Calculated properties

compound, space group, case, theory, remark, result
monoclinic Ni3OF5, "P21, no. 4", -, r²SCAN+U, -, Ni 3d orbital occupancy per atom 8.1; occupied Ni 3d band center relative to the valence band maximum -2.47 eV; O 2p orbital occupancy per atom 4.8; occupied O 2p band center relative to the valence band maximum -3.02 eV; F 2p orbital occupancy per atom 5.7; occupied F 2p band center relative to the valence band maximum -3.84 eV
rhombohedral ordered GaP0.8Sb0.2, "R3m, no. 160", at 4.5 GPa, PET-MAD-S 1.6 (machine-learned potential), -, volume per atom 20.6 Å³ per atom
Y2Ru2Ir3B4, Fmmm, -, r2SCAN meta-GGA, -, reflectance at 450 nm 48 %; reflectance at 550 nm 47 %; reflectance at 633 nm 47 %; reflectance at 650 nm 47 %
triclinic C10H14N2O4, "P-1, no. 2", -, HSE06 hybrid DFT, -, theoretical band-gap energy 2.10 eV
NbCoGe, P4/nmm, -, r2SCAN meta-GGA, -, density 8.805 g/cm3; nearest-neighbor distance averaged over all atoms 2.472 angstrom; unit-cell parameter a 3.681 angstrom; cell parameter along the c axis 6.250 angstrom; Nb-site bond length averaged over the 9 nearest neighbours 2.711 angstrom
Rb3Ca2CuCl9, C2/m, -, r²SCAN+rVV10, -, electron m* at 26° relative to [101] 5.7 m_0; electron m* (∥ b) 6.0 m_0; electron m* at 6° relative to [10−1] 13 m_0
rhombohedral Zn2Fe3RhO8, "R-3m, no. 166", -, r²SCAN+U shifted to the HSE06 gap, -, theoretical absorption onset relative to the band gap 0.02 eV; direct absorption onset at α = 10 μm⁻¹ 2.99 eV; direct absorption coefficient at 589 nm 0.00 per μm; ideal solar cell efficiency for a 0.5 μm thick absorber with direct absorption only 11.6 %
CaLa2Cu2Al7, R-3m, -, r2SCAN meta-GGA, -, La 5d orbital occupancy per atom 2.5; barycentre of the filled part of the La 5d band referenced to the Fermi energy -2.00 eV; La 4f orbital occupancy per atom 0.2; barycentre of the filled part of the La 4f band referenced to the Fermi energy -1.28 eV; Cu 3d orbital occupancy per atom 9.7; barycentre of the filled part of the Cu 3d band referenced to the Fermi energy -3.57 eV
hexagonal Sr2PdAgP2, "P-6m2, no. 187", -, r2SCAN meta-GGA, -, shear modulus 37.0 GPa; modulus of elasticity in tension 94.5 GPa; Poisson's ratio ν 0.28; density 5.51 g/cm3; hydrostatic bulk modulus 67.5 GPa; Ranganathan–Ostoja-Starzewski anisotropy index 0.24
orthorhombic ordered ZnTe0.5Se0.5, "Pna21, no. 33", -, r²SCAN+rVV10, -, magnetic moment per atom 0.00 μ_B/atom
monoclinic C10H14Cl4N4Zn, "C2/c, no. 15", -, r²SCAN with spin–orbit coupling, -, spin-orbit-induced spin splitting in the valence band 0.00 meV; spin-splitting parameter α of the valence band 0.00 eV Å; spin splitting of the conduction band 0.00 meV; k-linear conduction-band spin-splitting coefficient 0.00 eV Å
tetragonal Ba2S3, "I41md, no. 109", -, r²SCAN with spin–orbit coupling, -, a-axis electrical conductivity per relaxation time σ/τ of the undoped material at 900 K 0.00047 ×10¹⁸ per Ω m s
cubic Sc2O3, Ia-3, "Mg on Sc's site, site 24d at 0.29 0 0.25", HSE06 hybrid DFT, -, (+/-) defect level above the top of the valence band 1.05 eV; (+/-) defect level below the bottom of the conduction band 4.67 eV
RbLiCdSe2, I-4m2, on the lattice of RbLiCdS2, DD-PBE0, -, "theoretical direct gap Eg,dir 2.824 eV"
monoclinic KTlIn2I4, "P2/m, no. 10", -, r²SCAN with spin–orbit coupling, -, spin-orbit-induced spin splitting in the valence band 0.00 meV; spin-splitting parameter α of the valence band 0.00 eV Å; spin splitting of the conduction band 0.00 meV; k-linear conduction-band spin-splitting coefficient 0.00 eV Å
triclinic N, "P-1, no. 2", -, DFT-LDA, -, volume per atom 16.2 Å³ per atom
cubic Mn2Pd6B, "Fm-3m, no. 225", -, r²SCAN with spin–orbit coupling, -, orbital moment μL of Mn for spins parallel to the a axis 0.005 Bohr magnetons; orbital moment μL of Pd for spins parallel to the a axis 0.004 Bohr magnetons
rhombohedral KFeS3, "R-3m, no. 166", -, TASK, -, theoretical band-gap energy 0.00 eV
orthorhombic C5H6N2, "P212121, no. 19", -, r²SCAN+rVV10, -, elastic constant C44 6.7 GPa; elastic constant C55 4.2 GPa; elastic constant C66 8.3 GPa
Ba3(AsO4)2, R-3m, -, r2SCAN meta-GGA, -, Fröhlich polaron constant α of conduction electrons 3.40; polaronic binding energy of a conduction electron 127 meV; electron polaron effective mass 0.90 m_0; Fröhlich α (holes) 8.99; average ħω_LO 36 meV
Al4CO4(110) (Cmc21) on CuGaS2(103) (I-42d), -, -, r²SCAN+rVV10 with HSE06 band edges, -, valence band step from CuGaS2 to Al4CO4 -1.88 eV; conduction band step from CuGaS2 to Al4CO4 1.14 eV
orthorhombic Ca3SiO, "Imma, no. 74", hole carriers, HSE06 with spin–orbit coupling, -, maximum S²σ/τ at 300 K 9.1 ×10¹⁰ W/(m K² s); maximum S²σ/τ at 600 K 26 ×10¹⁰ W/(m K² s); maximum S²σ/τ at 900 K 45 ×10¹⁰ W/(m K² s)
monoclinic SrMnSi2O6, "C2/c, no. 15", -, r²SCAN+U, -, "ratio of bulk modulus to shear modulus 1.92; longitudinal sound velocity vL 6.96 km/s; transverse speed of sound 3.86 km/s; average elastic wave velocity vm 4.30 km/s; TD 557 K; κL,min 1.5 W/m·K"
hexagonal Mg3NiRh2Zn3, "P-62m, no. 189", -, r2SCAN meta-GGA, -, interband ε2 at 3 eV 12; interband ε2 at 5 eV 4.5
cubic Ca2PdAg, "Fm-3m, no. 225", -, r2SCAN meta-GGA, -, theoretical band-gap energy 0.00 eV
cubic Sr2CoTaO6, "Fm-3m, no. 225", Co vacancy (V_Co), r²SCAN with HSE06 band edges, further charges may be stable, (+/3-) defect level above the top of the valence band 1.23 eV; (+/3-) defect level below the bottom of the conduction band 2.75 eV
Sc2MgSn2, Cmc21, -, HSE06 hybrid DFT, -, theoretical band gap with SOC 0.00 eV
ZnTe, P6422, "+2.25% uniaxial strain along [0001], other dimensions held", HSE06 hybrid DFT, -, frequency of the lowest Γ-point optical mode (negative values denote imaginary frequencies) 50.37 cm⁻¹
orthorhombic PrIrIn2, "Cmcm, no. 63", -, "Meep, on r²SCAN", -, wire-grid polarizer extinction ratio at 193 nm 16.6 dB; 193 nm transmittance as a wire-grid polarizer 29 %
cubic Co7Ru, "Fm-3m, no. 225", -, r2SCAN meta-GGA, -, DOS at EF 0.64 per eV per atom
rhombohedral ordered W0.5Mo0.5O3, "R3m, no. 160", at 8 GPa, r2SCAN meta-GGA, -, frequency of the lowest Γ-point optical mode (negative values denote imaginary frequencies) -122.9 cm⁻¹
tetragonal Tl2Cu2TiS4, "P42/mcm, no. 132", -, r2SCAN meta-GGA, -, EFG tensor eigenvalue Vzz for Ti 1.63 ×10²¹ V/m²; titanium electric field gradient (EFG) asymmetry parameter 0.00; magnitude of e²qQ/h at the Ti site 9.72 MHz; highest zero-field quadrupole resonance frequency of the Ti nuclei 2.08 MHz; EFG tensor eigenvalue Vzz for S 5.10 ×10²¹ V/m²; sulfur electric field gradient (EFG) asymmetry parameter 0.60